Calculated properties

crystal; symmetry; method; result
IrRu5Sc6; Immm, no. 71; r²SCAN; "minimum Sc–Ru interatomic distance 2.76 Å; minimum Sc–Ir interatomic distance 2.78 Å"
NiLu; Pnma, no. 62; r²SCAN; "distance between nearest nickel atoms 2.46 Å; minimum Lu–Ni interatomic distance 2.80 Å"
GaScLi2Br6; R3, no. 146; r2SCAN+rVV10; "minimum Sc–Br interatomic distance 2.65 Å; minimum Li–Br interatomic distance 2.67 Å; minimum Ga–Br interatomic distance 2.94 Å"
PuBaLiS3; Cmcm, no. 63; r²SCAN; "minimum Li–S interatomic distance 2.39 Å; minimum Pu–S interatomic distance 2.78 Å; minimum Ba–S interatomic distance 3.18 Å"
HfEuO3; Imma, no. 74; r²SCAN; "minimum Hf–O interatomic distance 2.08 Å; minimum Eu–O interatomic distance 2.48 Å"
InBaLiSb2; I-4m2, no. 119; r2SCAN+rVV10; "minimum In–Sb interatomic distance 2.88 Å; minimum Li–Sb interatomic distance 2.88 Å; minimum Ba–Sb interatomic distance 3.69 Å"
NaHgSb; P63mc; r2SCAN+rVV10; "minimum Hg–Sb interatomic distance 2.89 Å; minimum Na–Hg interatomic distance 3.10 Å"
Pd2Ni2Zr2HfAs4; Pm, no. 6; r²SCAN; "minimum Ni–As interatomic distance 2.36 Å; minimum Pd–As interatomic distance 2.50 Å; minimum Hf–As interatomic distance 2.59 Å; minimum Zr–As interatomic distance 2.72 Å"
Zn6PdIrBa2; Fm-3m, no. 225; r²SCAN; "minimum Ir–Zn interatomic distance 2.43 Å; minimum Pd–Zn interatomic distance 2.45 Å; minimum Ba–Zn interatomic distance 3.45 Å"
ZnPt3Y4; Pmm2, no. 25; r²SCAN; "minimum Pt–Zn interatomic distance 2.73 Å; minimum Y–Pt interatomic distance 2.83 Å"
Tl2OsCl6; C2/m; r2SCAN+rVV10; "minimum Os–Cl interatomic distance 2.33 Å; minimum Tl–Cl interatomic distance 3.24 Å"
Al12Fe4Mg5Y5Si6; P4/mmm, no. 123; r²SCAN; "minimum Fe–Si interatomic distance 2.30 Å; minimum Fe–Al interatomic distance 2.53 Å; distance between nearest aluminum atoms 2.64 Å; minimum Mg–Fe interatomic distance 2.71 Å; minimum Mg–Al interatomic distance 2.84 Å; minimum Y–Al interatomic distance 2.98 Å"
Ge3Si13; P1, no. 1; r²SCAN; "distance between nearest silicon atoms 2.35 Å; minimum Ge–Si interatomic distance 2.39 Å"
La8Ir3Te4Se; R-3m; r2SCAN+rVV10; "minimum La–Ir interatomic distance 2.92 Å; minimum La–Se interatomic distance 3.07 Å; minimum La–Te interatomic distance 3.22 Å"
C14H18Cl4; P2_1/c, no. 14; r2SCAN+rVV10; "minimum C–H interatomic distance 1.08 Å; distance between nearest carbon atoms 1.39 Å; minimum C–Cl interatomic distance 1.81 Å"
InZn2Au4; R-3m, no. 166; r²SCAN; "minimum Au–Zn interatomic distance 2.58 Å; minimum Au–In interatomic distance 2.88 Å"
TlSe-type InKS2; -; r²SCAN; "minimum In–S interatomic distance 2.50 Å; minimum K–S interatomic distance 3.36 Å"
Ni8Ti; I4/mmm, no. 139; r²SCAN; "distance between nearest nickel atoms 2.46 Å; minimum Ti–Ni interatomic distance 2.50 Å"
ScTe; P63/mmc; r²SCAN; minimum Sc–Te interatomic distance 2.89 Å
Ni2LaAsN; Cmcm, no. 63; r²SCAN; "minimum Ni–N interatomic distance 1.96 Å; minimum Ni–As interatomic distance 2.38 Å; minimum La–N interatomic distance 2.57 Å"
AlHf4Ge; I422, no. 97; r²SCAN; "minimum Al–Ge interatomic distance 2.63 Å; minimum Hf–Al interatomic distance 2.86 Å"
Al2Ir2Fe2TiZr; P-4m2, no. 115; r²SCAN; "minimum Fe–Al interatomic distance 2.59 Å; minimum Ir–Al interatomic distance 2.59 Å; minimum Ti–Fe interatomic distance 2.59 Å; minimum Ti–Ir interatomic distance 2.59 Å; minimum Zr–Fe interatomic distance 2.67 Å"
Zr6AuSn; Pm-3; r²SCAN; "distance between nearest zirconium atoms 2.72 Å; minimum Zr–Au interatomic distance 3.10 Å; minimum Zr–Sn interatomic distance 3.12 Å"
InZr5; P-62m, no. 189; r²SCAN; "distance between nearest zirconium atoms 3.10 Å; minimum Zr–In interatomic distance 3.15 Å"